DFT results

PbZr3O7 [#11], electrons as charge carriers; HSE06+SOC; Seebeck coefficient α for a doping density of 1e+18/cm³ at 600 K: -612 μV/K; Seebeck coefficient α for a doping density of 1e+19/cm³ at 600 K: -414 μV/K; Seebeck coefficient α for a doping density of 1e+20/cm³ at 600 K: -222 μV/K; Seebeck coefficient α for a doping density of 1e+21/cm³ at 600 K: -54 μV/K
monoclinic ZrO2 [P21/c], C on O's site next to Mg on Zr's site; HSE06 (remark: the host may rearrange around C_O–Mg_Zr(+6); C_O–Mg_Zr(+6) may not be converged); transition level (4+/6+) above E_v: 0.43 eV; transition level (4+/6+) below E_c: 4.78 eV
Y2CF2 [#164]; r2SCAN+SOC (remark: The undoped crystal's own electrons and holes change the coefficient by 10 μV/K or more up to 10¹⁸ per cm³ at 900 K, and the second set's often at heavier doping and lower temperature too. Those values hang on the gap, and on giving electrons and holes the same relaxation time. r2SCAN usually makes a gap too narrow. HSE06 gives these bands a gap of 1.94 eV); ratio of a-axis electrical conductivity to relaxation time at 900 K without doping: 0.0052 ×10¹⁸ per Ω m s; undoped electrical conductivity over relaxation time along the c axis at 900 K: 0.0021 ×10¹⁸ per Ω m s
NaSnSi2As3 [#173]; r2SCAN; average volume per atom: 23.1 Å³ per atom
TaVO5 [P21/c], N on O's site, site 4e at 0.2 0.25 0.37; r2SCAN with HSE06 band edges; triple donor level (2+/3+) below E_c: 2.53 eV
BaNi10P6 [#64]; r2SCAN; heat of formation: -0.68 eV/atom
Sc3IrO [#63]; r2SCAN; average volume per atom: 16.1 Å³ per atom
HgIn2NpCl6 [#146]; r2SCAN+U; convex hull distance ΔE_hull: 152 meV/atom; density: 3.95 g/cm³
HfHgS2 [#166]; HSE06; theoretical band gap: 0.57 eV
Cs2NpBr4Cl2 [C2/m]; r2SCAN+rVV10 shifted to the HSE06 gap; n(589 nm) at 36° from c: 1.81; refractive index at 589 nm in a direction 35° from the a axis: 1.85; refractive index n along [010] at λ = 589 nm: 1.86
RaB2H6 [R3m]; r2SCAN+SOC; heat of formation: -0.42 eV/atom
SrAg2Zn [Pnma]; r2SCAN; absorptive part of the interband relative permittivity at 0.5 eV: 73; absorptive part of the interband relative permittivity at 0.75 eV: 46; absorptive part of the interband relative permittivity at 1 eV: 32; absorptive part of the interband relative permittivity at 1.25 eV: 23; absorptive part of the interband relative permittivity at 1.5 eV: 21; absorptive part of the interband relative permittivity at 2 eV: 14
LaCuNiGe2 [#129], (100) slab, thickness t = 6.3 Å; HSE06; theoretical band gap: 0.00 eV
Ca2Ir3O8 [R-3m]; r2SCAN; bulk resistivity times mean free path along the axis where the product is largest: 466 ×10⁻¹⁶ Ω m²; transport spin polarization P_t: -47 %
SrScSi4N7 [#186], p-type transport; r2SCAN+SOC; Seebeck coefficient α for a doping density of 1e+18/cm³ at 600 K: 754 μV/K; Seebeck coefficient α for a doping density of 1e+19/cm³ at 600 K: 555 μV/K; Seebeck coefficient α for a doping density of 1e+20/cm³ at 600 K: 357 μV/K; Seebeck coefficient α for a doping density of 1e+21/cm³ at 600 K: 158 μV/K
PbRuTeO6 [#149]; r2SCAN; average volume per atom: 14.3 Å³ per atom
SrCoN [#123], temperature: 300; r2SCAN (remark: without scattering by electrons or spins); κ_L along the highest-κ direction at 300 K (r2SCAN, BTE): 90.93 W/mK; Tr(κ_L)/3 of the isotopically pure material at 300 K (BTE, r2SCAN functional): 42.09 W/mK; aa component of the lattice thermal conductivity tensor at 300 K (BTE with r2SCAN force constants): 16.69 W/mK; b-axis lattice thermal conductivity at 300 K from the Boltzmann transport equation with r2SCAN: 16.69 W/mK; c-axis lattice thermal conductivity at 300 K from the Boltzmann transport equation with r2SCAN: 90.93 W/mK
ordered ScSe0.75S0.25 [#65]; r2SCAN; median phonon energy weighted by contribution to the resistivity at 77 K: 12 meV
a-AlHfSiOxNy (Al:Hf:Si = 58:27:15, O:N = 50:50); r2SCAN+rVV10 (remark: a learned potential made the glass); mean Born charge of Al: 2.79 e; mean Born charge of Hf: 4.51 e; mean Born charge of N: -2.63 e; mean Born charge of O: -2.22 e; mean Born charge of Si: 3.21 e
Zr3TaC4 [#65]; r2SCAN; maximum phonon frequency: 708 cm^-1; mean phonon frequency: 375 cm^-1; first-moment Debye temperature: 719 K; width of the largest phonon bandgap: 109 cm^-1; E_ZPE: 69.7 meV/atom; c_v at 298 K: 0.296 J/g·K
C10H12CdCl2CuN4O7 [#2]; r2SCAN+rVV10 shifted to the HSE06 gap; direct absorption onset at α = 1 μm⁻¹: 3.90 eV; theoretical optical absorption onset relative to E_g: 0.34 eV; direct absorption onset at α = 10 μm⁻¹: 4.32 eV; α at 589 nm (direct transitions only): 0.00 per μm; η_max of an ideal 0.5 μm thick solar cell (direct transitions only): 0.3 %
Bi2CuUS6 [#146]; r2SCAN+rVV10 shifted to the HSE06 gap; long-wavelength refractive index: 3.05; clamped-ion dielectric permittivity ε(∞): 9.31; 589 nm refractive index: 3.73; static electronic birefringence: 0.199; birefringence at 589 nm: 0.366; direct absorption onset at α = 1 μm⁻¹: 2.17 eV
Mn6SSe2Te3 [Pm], on the lattice of Mg6SSe2Te3; HSE06; largest atomic spin magnetic moment: 4.568 μ_B
CsSrPuBr6 [P-31c]; r2SCAN+U; convex hull distance ΔE_hull: 28 meV/atom; density: 3.85 g/cm³